Calculated properties

formula  space group  functional  result
tetragonal Ga₂CdTi  P4/mmm  LDA  unit cell volume 63.14 Å³; number of formula units Z 1; volume per atom 15.78 Å³
cubic GeSi₂₆C₂₇  F4̄3m  r²SCANh  volume of the conventional unit cell (Z = 4) 2231 Å³
trigonal Th₂AsBr₂  P3̄m1  r²SCAN+rVV10  conventional cell volume (Z = 1) 151.5 Å³; volume per atom 30.31 Å³
cubic perovskite rubidium tribromoplumbate  -  r2SCAN  unit-cell volume 207.1 Å³; number of formula units Z 1
tetragonal In₂AsP  P4/nmm  r2SCAN  unit-cell volume 175.5 Å³; number of atoms in the cell 8
tetragonal MgK₂H₄  I4/mmm  r2SCAN  volume of the conventional unit cell 217.7 Å³; number of atoms in the cell 14
cubic K2SiF6  Fm-3m  PBE  cell volume V (36 atoms) 563.8 Å³
monoclinic Ru₅Sr₆O₁₈  P2₁/c  r2SCAN  unit-cell volume (Z = 2) 723.8 Å³